{"formula": "TaVCo4Mo2", "sg": "P-4m2, #115", "xc": "PET-OMat-S (machine-learned potential)", "cell volume V [Å³]": 104.4, "number of formula units Z": 1}
{"formula": "K2Cu2Si3C", "sg": "I4mm, #107", "xc": "GGA-PBEsol", "conventional cell volume (Z = 2) [Å³]": 536.7}
{"formula": "Ba2YS3", "sg": "C2/m, #12", "xc": "r²SCAN", "unit cell volume [Å³]": 674.1, "number of atoms in the cell": 24, "volume per atom [Å³]": 28.09}
{"formula": "Mg3GeS4", "sg": "Cmmm, #65", "xc": "r2SCAN+rVV10", "unit-cell volume [Å³]": 290.9, "number of formula units Z": 2, "volume per atom [Å³]": 18.18}